Computed values

Ba2Cu2SbAs (space group P-6m2, No. 187) | r²SCAN+rVV10 | CIELAB lightness 71 | a* value -3 | b* value 7 | CIELAB chroma C* 8